Simulation summary

| Crystal | Symmetry | Theory | Result |
|---|---|---|---|
| BaSrZn10 | Pmmm | r²SCAN | first-neighbor distance r(Zn–Zn) 2.62 Å; minimum strontium–zinc bond distance d$_{min}$ 3.16 Å; minimum barium–zinc bond distance d$_{min}$ 3.25 Å |
| PbSn$_2$As$_2$ | No. 166 | r2SCAN+rVV10 | minimum tin–arsenic bond distance d$_{min}$ 2.77 Å; minimum lead–arsenic bond distance d$_{min}$ 3.06 Å |
| Sr$_5$Bi$_2$OS | No. 123 | r2SCAN+rVV10 | minimum strontium–oxygen bond distance d$_{min}$ 2.44 Å; minimum strontium–sulfur bond distance d$_{min}$ 2.88 Å; minimum strontium–bismuth bond distance d$_{min}$ 3.39 Å |
| NiRh$_{18}$Zn$_{10}$B$_8$ | No. 127 | r²SCAN | minimum rhodium–boron bond distance d$_{min}$ 2.10 Å; first-neighbor distance r(Zn–Zn) 2.52 Å; minimum nickel–rhodium bond distance d$_{min}$ 2.55 Å; minimum rhodium–zinc bond distance d$_{min}$ 2.57 Å; minimum zinc–boron bond distance d$_{min}$ 2.58 Å |
| Ag13Au2 | P-1 | r²SCAN | first-neighbor distance r(Ag–Ag) 2.89 Å; minimum silver–gold bond distance d$_{min}$ 2.89 Å |
| CeCr$_4$Se$_8$ | No. 166 | r²SCAN | minimum chromium–selenium bond distance d$_{min}$ 2.51 Å; minimum cerium–selenium bond distance d$_{min}$ 2.86 Å |
| KCuPuS3 | Cmcm | r²SCAN | minimum copper–sulfur bond distance d$_{min}$ 2.28 Å; minimum plutonium–sulfur bond distance d$_{min}$ 2.70 Å; minimum potassium–sulfur bond distance d$_{min}$ 3.22 Å |
| C$_4$H$_{14}$MnN$_8$O$_6$ | No. 2 | r2SCAN+rVV10 | minimum oxygen–hydrogen bond distance d$_{min}$ 0.98 Å; minimum carbon–hydrogen bond distance d$_{min}$ 1.08 Å; first-neighbor distance r(N–N) 1.27 Å; minimum carbon–nitrogen bond distance d$_{min}$ 1.33 Å; minimum manganese–oxygen bond distance d$_{min}$ 2.10 Å |
| LiZnPS$_4$ | No. 82 | r²SCAN | minimum phosphorus–sulfur bond distance d$_{min}$ 2.05 Å; minimum zinc–sulfur bond distance d$_{min}$ 2.34 Å; minimum lithium–sulfur bond distance d$_{min}$ 2.43 Å |
| CaEu$_3$N$_2$H$_2$ | No. 8 | r²SCAN | minimum calcium–nitrogen bond distance d$_{min}$ 2.45 Å; minimum europium–nitrogen bond distance d$_{min}$ 2.48 Å; minimum calcium–hydrogen bond distance d$_{min}$ 2.57 Å |
| C$_{16}$H$_{13}$ClINO | No. 2 | r2SCAN+rVV10 | minimum carbon–hydrogen bond distance d$_{min}$ 1.08 Å; minimum carbon–oxygen bond distance d$_{min}$ 1.23 Å; first-neighbor distance r(C–C) 1.35 Å; minimum carbon–nitrogen bond distance d$_{min}$ 1.37 Å; minimum carbon–chlorine bond distance d$_{min}$ 1.73 Å; minimum carbon–iodine bond distance d$_{min}$ 2.09 Å |
| C$_{11}$H$_{10}$O$_4$ | No. 2 | r2SCAN+rVV10 | minimum hydrogen–oxygen bond distance d$_{min}$ 0.99 Å; minimum carbon–hydrogen bond distance d$_{min}$ 1.08 Å; minimum carbon–oxygen bond distance d$_{min}$ 1.21 Å; first-neighbor distance r(C–C) 1.34 Å |